{"formula": "MgZr₃", "sg": "#139", "xc": "PBEsol", "resistivity ρ at 300 K [μΩ cm]": 51}